Calculations on silicon diselenide (P21/c) with DFT-r2SCAN yield a cell volume V (36 atoms) of 961.7 Å³.
With r2SCAN+rVV10, we obtain for Sc3Ge6SbTe12 (P-1) a cell volume V (Z = 1) of 638.0 Å³.